Within r2SCAN, GeTi₂(11-21) (space group P-62m, #189) is found to have a γ_surf of 1.96 J/m2.
Within r2SCAN+rVV10, Cs₂NiTe₂(010) (space group Cmmm, #65) (no spin) is found to have a γ_surf of 0.41 J/m2.
PRuSb(110) (space group Pmn2₁, #31) (10.6 Å film) was studied in LDA (remark: doubtful: it includes the strain energy of another functional's geometry), where its γ_surf equals 1.39 J/m2.
P₂RhRuSr(100) (space group I-4m2, #119) (7.9 Å film) was studied in PBEsol, where its γ_surf equals 1.55 J/m2.
BiFeO(20-3) (space group C2/m, #12) was studied in r2SCAN (remark: perhaps lowered by a distortion), where its γ_surf equals 0.29 J/m2.
delta′-NNb(10-10) (space group P6₃/mmc, #194) (outermost layer Nb, subsurface 2 N) was studied in r2SCAN, where its γ_surf equals 2.47 J/m2.
Within r2SCAN+rVV10, CuPb₃Y₅(11-22) (space group P6₃/mcm, #193) is found to have a γ_surf of 1.23 J/m2.
CaGe₃La(021) (space group Fmmm, #69) was studied in r2SCAN, where its γ_surf equals 0.78 J/m2.
The (100) surface of PbSnTe2 (space group P4/mmm) (ending in half a plane of SnTe over PbTe) was studied in r2SCAN+rVV10, where its γ_surf equals 0.42 J/m2.
CoIr₂Ti₄(10-11) (space group R-3m, #166) (10.9 Å film) was studied in HISS (remark: doubtful: it includes the strain energy of another functional's geometry), where its γ_surf equals 2.30 J/m2.
Within r2SCAN, Fe₂Ni₂Pd(100) (space group P4/mbm, #127) (13.5 Å film) (remark: doubtful: it includes the strain energy of another functional's geometry) is found to have a γ_surf of 2.06 J/m2.
AuGa₄Ni(102) (space group P4/mmm, #123) (no spin) was studied in r2SCAN, where its γ_surf equals 1.12 J/m2.
Co₂PdSc₃(110) (space group P4/mmm, #123) (4.4 Å film) was studied in HSE06 (remark: doubtful: it includes the strain energy of another functional's geometry), where its γ_surf equals 1.65 J/m2.
ordered HfGe₀.₅Si₁.₅(115) (space group Amm2, #38) was studied in r2SCAN, where its γ_surf equals 1.58 J/m2.
Within r2SCAN+SOC, Ag₄AuIn(100) (space group Cmmm, #65) (6.1 Å film) is found to have a γ_surf of 0.96 J/m2.
C₇Cr₄Ti₃(10-11) (space group R-3m, #166) (no spin) was studied in PBEsol, where its γ_surf equals 2.93 J/m2.
Ba₂O₆SbSn(101) (space group P4/mmm, #123) was studied in r2SCAN+rVV10, where its γ_surf equals 0.60 J/m2.
Within r2SCAN+rVV10, Ga₂P₄Sr₃(001) (space group C2/c, #15) is found to have a γ_surf of 0.80 J/m2.
Within r2SCAN+rVV10, the (010) surface of Pd2Au3In3 (space group Pbam) is found to have a γ_surf of 1.17 J/m2.
Within r2SCAN, the (001) surface of SrAu3Al2 (space group Pnma) (ending in Sr (out of SrAu) over Au (out of SrAu) and 2 Al) is found to have a γ_surf of 1.06 J/m2.
The (103) surface of Al2VO4 (space group P4122) was studied in r2SCAN (remark: may be polar), where its γ_surf equals 1.95 J/m2.
D022 Al₃V(100) (space group I4/mmm, #139) (3.7 Å film) was studied in PBEsol, where its γ_surf equals 2.07 J/m2.
Bi₂O₇Tc₂(310) (space group Ima2, #46) was studied in r2SCAN, where its γ_surf equals 1.08 J/m2.
Within r2SCAN+rVV10, B₃O₆Sb(20-1) (space group C2, #5) (remark: may be polar) is found to have a γ_surf of 1.05 J/m2.
C₆N₁₆(11-21) (space group P6₃/m, #176) was studied in r2SCAN+rVV10, where its γ_surf equals 0.18 J/m2.
Within r2SCAN, the (100) surface of Ti3Ni4As4 (space group Pm) (no spin) is found to have a γ_surf of 1.30 J/m2.
Within r2SCAN, Be₂S₅Zn₃(102) (space group P2₁, #4) is found to have a γ_surf of 0.54 J/m2.
Within r2SCAN, ordered Mg₀.₇₅Hg₀.₂₅(110) (space group Pm-3m, #221) is found to have a γ_surf of 0.74 J/m2.
Within r2SCAN+rVV10, the (201) surface of (NO2)2(S3O10) (space group Cc) is found to have a γ_surf of 0.23 J/m2.
The (010) surface of Sr4Pt (space group Cmce) was studied in r2SCAN+rVV10, where its γ_surf equals 0.40 J/m2.
Al₂Rh(10-10) (space group P-62m, #189) (12.3 Å film) was studied in optB88-vdW (remark: doubtful: it includes the strain energy of another functional's geometry), where its γ_surf equals 1.74 J/m2.
Ba₂SnTe₃(001) (space group Pnma, #62) was studied in r2SCAN+rVV10, where its γ_surf equals 0.33 J/m2.